DFT results

[r²SCAN] (10-1) pseudowollastonite-type BaGeO3 surface: γ_surf = 0.55 J/m²
[r²SCAN+rVV10] monoclinic CuOF2 [C2/m]: me*[010] = 2.7 m₀
[r²SCAN] hexagonal Sr5Pa3O12 [P-62m]: average Bader volume of Sr = 16.9 Å^3, average Bader volume of Pa = 16.6 Å^3, average Bader volume of O = 15.6 Å^3
[r²SCAN] tetragonal MnB [I41/amd]: Mn 3d projected DOS at the Fermi level (states/eV per Mn atom) = 0.47, B 2p projected DOS at the Fermi level (states/eV per B atom) = 0.076
[HSE] TiSi(111)/Si(001) interface with interstitial Cl, 1.12×10¹⁴ per cm² (remark: another sort of site lies lower; a lone dopant may differ; an idealized interface; the same calculation in r2SCAN failed its lab check): energy difference, interstitial in the Si interior minus principal interface site = 3.10 eV, energy difference, interfacial interstitial minus principal interface site = 0.00 eV, interfacial substitutional (Si site) energy offset from the main interface site = -0.37 eV, interstitial site energy in the bulk-like region of TiSi, referenced to the main interfacial site = 4.95 eV
[r²SCAN] orthorhombic V2RuIr [Cmcm]: electronic DOS at the Fermi energy = 0.46 per eV per atom
[MACE-MPA-0 (machine-learned potential)] Cu2FeAlO4 [P312]: average volume per atom = 11.2 Å³/atom
[MACE-MPA-0+D3(BJ) (machine-learned potential)] monoclinic AsSe2 [C2/m], isolated sheet, 1 layer: cleavage energy Ecl = 0.34 J/m²
[r²SCAN+U] tetragonal V4O5 [I4/m]: shear modulus = 106 GPa, elastic modulus (E) = 266 GPa
[r²SCAN+rVV10 shifted to the HSE06 gap] monoclinic Cs2SnAsH [P21/m]: n at 589 nm along the indicatrix axis 40° from the crystallographic c axis = 2.60, real part of the refractive index at 589 nm with the electric field 31° off the a axis = 2.79, n (E ∥ b, λ = 589 nm) = 3.45
[r²SCAN] Cd4SSeTe2 [R3m]: cell parameter a = 4.442 Å, c lattice constant = 43.55 Å, mass per unit volume = 5.461 g cm⁻³, mean nearest-neighbour (NN) spacing = 2.677 Å
[HSE] rhombohedral BaZrO3 [R-3c], zirconium self-interstitial: transition level ε(4+/3+) measured from the VBM = 3.56 eV, transition level ε(4+/3+) measured down from the CBM = 1.15 eV, transition level ε(3+/+) measured from the VBM = 3.98 eV, transition level ε(3+/+) measured down from the CBM = 0.72 eV, transition level ε(+/0) measured from the VBM = 4.14 eV, donor ionization energy (+/0) = 0.56 eV
[GW (G0W0@r²SCAN)] orthorhombic Mg5Hg2S6Se [Imm2]: calculated band gap = 1.87 eV
[r²SCAN] orthorhombic La3Ni2Cu2Si4 [Immm]: dNN(Cu–Si) = 2.37 Å, dNN(Ni–Si) = 2.37 Å, dNN(La–Ni) = 3.08 Å, dNN(La–Cu) = 3.17 Å
[r²SCAN] orthorhombic Sr2PdAgIn4 [Amm2]: shear modulus = 23.3 GPa, elastic modulus (E) = 60.1 GPa, ν = 0.29, mass per unit volume = 6.92 g cm⁻³, bulk modulus B = 44.7 GPa, Ranganathan–Ostoja-Starzewski anisotropy index = 0.94
[r²SCAN] trigonal Sc3MgCu8 [P3m1]: ε″ (interband, 3 eV) = 10, ε″ (interband, 5 eV) = 6.5
[r²SCAN+rVV10] orthorhombic Sr5In2Bi6 [Pbam]: Sr 4d projected DOS at the Fermi level (states/eV per Sr atom) = 0.083, In 5s projected DOS at the Fermi level (states/eV per In atom) = 0.003, In 5p projected DOS at the Fermi level (states/eV per In atom) = 0.029, Bi 6s projected DOS at the Fermi level (states/eV per Bi atom) = 0.007, Bi 6p projected DOS at the Fermi level (states/eV per Bi atom) = 0.26
[r²SCAN+rVV10] tetragonal CuGaSiSe4 [I-4]: mass per unit volume = 4.97 g cm⁻³, E_hull (compound itself excluded from the hull) = 0 meV per atom, crystal binding energy relative to isolated atoms = 3.78 eV/atom [experiment: CuGaSiSe4 (tetragonal): density = 4.74 g/cm³]
[r²SCAN] Zr4RhGe [I422]: shear modulus = 35.8 GPa, elastic modulus (E) = 98.5 GPa, ν = 0.37, mass per unit volume = 7.55 g cm⁻³, bulk modulus B = 130 GPa, Ranganathan–Ostoja-Starzewski anisotropy index = 0.64
[r²SCAN+rVV10] triclinic AgMn(IO3)3 [P-1]: calculated direct gap Eg^dir = 2.04 eV, bandgap calculated with spin–orbit coupling (SOC) = 1.93 eV
[r²SCAN+U+rVV10] monoclinic AgMn5I12 [C2/m]: net spin moment = 1.33 μB per atom
[r²SCAN] Ag12GaSn3 [P4/mmm]: shear modulus = 21.3 GPa, elastic modulus (E) = 59.2 GPa, ν = 0.39, mass per unit volume = 9.72 g cm⁻³, bulk modulus B = 90.2 GPa, Ranganathan–Ostoja-Starzewski anisotropy index = 1.1
[r²SCAN] orthorhombic Sr2Pd2In [Fdd2]: electronic DOS at the Fermi energy = 0.57 per eV per atom
[RPBE] tetragonal TiNi4P2 [P42/mnm], compare: elements: volume calculated with the RPBE functional = 12.12 Å³/atom, E_form (GGA-RPBE) = -0.656 eV/atom, maximum local magnetic moment (RPBE) = 0.00 μ_B